Simulation summary

formula & space group & method & remark & energy of mixing from YTaN2O and ScTaN2O in the Ima2 structure [meV/atom] \\
\hline
YScTa$_{2}$N$_{4}$O$_{2}$ & Cm, No. 8 & DFT (r2SCAN) & doubtful: it includes the strain energy of another functional's geometry & 4.088 \\